Compound & Symmetry & Theory & Remark & Result \\
\hline
NbGa3 & I4/mmm & DFT-PBEsol & - & cell volume V (8 atoms) 123.6 Å³ \\
CdMg3S3Se & R3m & PET-OMat-S (machine-learned potential) & - & cell volume V (hexagonal axes) 594.9 Å³; number of formula units Z 3 \\
cubic Laves phase ScCo2 & - & DFT-r2SCAN & doubtful & cell volume V (24 atoms) 327.3 Å³ \\
Zr2SeS3 & Pm & r2SCAN+D3(BJ) & - & cell volume V 140.9 Å³; number of formula units Z 1 \\
Al5P2AsSb2 & Imm2 & DFT-PBEsol & - & cell volume V 481.8 Å³; number of formula units Z 2 \\
MgInIO6 & P321 & r2SCAN+rVV10 & - & cell volume V 311.3 Å³; number of atoms in the cell 27 \\
Pd3Au2CuSn6 & P-3m1 & DFT-PBE & - & cell volume V 256.6 Å³; number of atoms in the cell 12 \\
In2Ga2B4As5P3 & P1 & DFT-PBEsol & - & cell volume V 285.5 Å³; number of atoms in the cell 16 \\
AlBNP & Cm & DFT-r2SCAN & - & cell volume V (Z = 4) 192.3 Å³ \\
In2B3N5 & I-4m2 & TM & - & cell volume V 180.8 Å³; number of formula units Z 2; volume per atom 9.039 Å³ \\
CuNb3O8 & P21/c & rev-vdW-DF2 & - & cell volume V 559.2 Å³; number of formula units Z 4 \\
cubic CaVO3 & Pm-3m & PET-OMat-S (machine-learned potential) & - & cell volume V (5 atoms) 57.08 Å³ \\
LuAlO3 perovskite & - & DFT-r2SCAN & - & cell volume V (20 atoms) 198.9 Å³ \\
V3SbTe2 & Cmcm & r2SCAN+D4 & - & cell volume V 526.6 Å³; number of formula units Z 4 \\
TlTiSbO6 & P312 & DFT-r2SCAN & - & cell volume V 110.4 Å³; number of atoms in the cell 9; volume per atom 12.27 Å³ \\
GaAl2As3 & I-4m2 & PBE+D3(BJ) & - & cell volume V (Z = 2) 274.8 Å³ \\
BaSrAgZn & R3m & DFT-r2SCAN & - & cell volume V (hexagonal axes, Z = 3) 456.7 Å³ \\
NaHf3Zr6Al6C12Bi2 & P-3m1 & DFT-r2SCAN & - & cell volume V (30 atoms) 417.9 Å³; volume per atom 13.93 Å³ \\
Co4AlFe3 & Im-3m & PET-OMat-S (machine-learned potential) & - & cell volume V 185.2 Å³; number of formula units Z 2 \\
TiRu2Pt & P4/mmm & DFT-PBEsol & - & cell volume V 56.12 Å³; number of atoms in the cell 4 \\
CdZnO2 & P4/nmm & DFT-PBEsol & - & cell volume V 114.7 Å³; number of formula units Z 2 \\
Cd5SeTe4 & I4/mmm & MACE-MPA-0 (machine-learned potential) & - & cell volume V 560.9 Å³; number of formula units Z 2 \\
In2AlSb3 & I-4m2 & PET-MAD-S 1.6 (machine-learned potential) & - & cell volume V 396.4 Å³; number of atoms in the cell 12; volume per atom 33.04 Å³ \\
MgCd7SSe7 & P3m1 & DFT-HSE06 & - & cell volume V 451.6 Å³; number of atoms in the cell 16 \\
Ti4C3O & R-3m & DFT-r2SCAN & - & cell volume V (hexagonal axes, 24 atoms) 243.7 Å³ \\
CdHg2ZnTe4 & Cm & DFT-r2SCAN & - & cell volume V 537.0 Å³; number of formula units Z 2 \\
chalcopyrite-type CuPN2 & - & GAM & - & cell volume V (Z = 4) 160.7 Å³ \\
YAgSe2 & P212121 & DFT-PBEsol & - & cell volume V 379.5 Å³; number of formula units Z 4; volume per atom 23.72 Å³ \\
SnO2 & P3221 & DFT-PBEsol & - & cell volume V (9 atoms) 148.0 Å³; volume per atom 16.45 Å³ \\
ZrCoPd2 & P63/mcm & DFT-r2SCAN & - & cell volume V 362.4 Å³; number of atoms in the cell 24 \\
ZnGeO3 & C2/m & DFT-PBEsol & - & cell volume V 210.2 Å³; number of atoms in the cell 20 \\
Se2Br & Cm & r2SCAN+rVV10 & - & cell volume V 780.2 Å³; number of formula units Z 8 \\